Simulation summary

| Compound | Space group | Theory | Result |
|---|---|---|---|
| HfZrO₄ (hafnium zirconium oxide) | No. 65 | DFT-LDA | volume of the conventional unit cell (12 atoms) 146.8 Å³; volume per atom 12.24 Å³ |
| cubic perovskite SnPbO₃ | - | r2SCAN meta-GGA | volume of the conventional unit cell (5 atoms) 67.23 Å³ |